r2SCAN predicts that orthorhombic Sc5TiNi6 in Immm, orthorhombic has a g(E_F) of 0.76 per eV per atom.
r2SCAN predicts that a (110) slab of monoclinic NiRhBO5 in Cc, monoclinic (top layer Ni, then O) has an E_vac − E_F of 6.7 eV.
r2SCAN gives orthorhombic SmNiGa4 in Cmcm, orthorhombic a g(E_F) of 0.31 per eV per atom.
GAM predicts that orthorhombic CoNiPdInSb in Pmm2, orthorhombic (SL with (m, n) = (1, 1)) has a calculated band gap of 0.0 eV.
MACE-MPA-0 (machine-learned potential) gives LaZrNi2Ge2 in P-3m1 a bulk elastic modulus of 101 GPa.
r2SCAN gives tetragonal KRbRuO2Cl4 in I-4m2, tetragonal (remark: doubtful: the cell and its end members may not have kept one structure) a mixing energy relative to Rb2RuO2Cl4 and K2RuO2Cl4 in the I4/mmm structure of 2.804 meV/atom.
r2SCAN predicts that orthorhombic ordered Ba0.5Ca2.5Ag in Immm, orthorhombic has an EFG tensor eigenvalue V_zz for Ba of -4.87 ×10²¹ V/m², an asymmetry parameter of the electric field gradient at Ba of 0.06, a magnitude of the Ba quadrupole coupling constant of 27.8 MHz, a highest Ba NQR frequency of 13.9 MHz, an EFG tensor eigenvalue V_zz for Ag of 0.28 ×10²¹ V/m² and an asymmetry parameter of the electric field gradient at Ag of 0.93.
r2SCAN+rVV10 gives trigonal CaI2 in P-3m1, trigonal a formation enthalpy of -1.8 eV atom⁻¹. Measurements on it find a formation enthalpy of -127.8 kcal/mol.